Calculated properties

When CsRb2AsF6 [P21/c] is calculated with r2SCAN, the energy above hull is 89 meV/atom, the cohesive energy is 3.67 eV/atom and the density is 3.92 g/cm³.

We ran r²SCAN+rVV10 on KAgCu2Cl4 [I222, no. 23] and found that its energy above hull is 33 meV/atom, its cohesive energy is 3.23 eV/atom and its density is 3.70 g/cm³.

When Lu6WO12 [R-3, no. 148] is calculated with r2SCAN, the energy above hull is 0.0 meV/atom, the cohesive energy is 7.18 eV/atom, the density is 9.76 g/cm³ and the formation energy with spin-orbit coupling is -3.589 eV/atom.

We ran r²SCAN+rVV10 on C14H22CoN4O10 [P-1, no. 2] and found that its energy above hull is 321 meV/atom, its cohesive energy is 4.52 eV/atom and its density is 1.74 g/cm³.

When ordered Na0.25Li0.75NbO3 [Im-3, no. 204] is calculated with r2SCAN, the energy above hull is 26 meV/atom, the cohesive energy is 6.04 eV/atom and the density is 4.67 g/cm³.

When BaYAuSe3 [Cmcm, no. 63] is calculated with r²SCAN+rVV10, the energy above hull is 16 meV/atom, the cohesive energy is 4.83 eV/atom, the density is 6.92 g/cm³ and the formation energy with spin-orbit coupling is -1.750 eV/atom.

When Sr4Mg3 [P6/mmm] is calculated with r2SCAN, the energy above hull is 101 meV/atom, the cohesive energy is 1.73 eV/atom and the density is 2.51 g/cm³.

When BaBiNbO6 [P-31c] is calculated with r2SCAN, the energy above hull is 62 meV/atom, the cohesive energy is 5.34 eV/atom, the density is 5.94 g/cm³ and the formation energy with spin-orbit coupling is -2.202 eV/atom.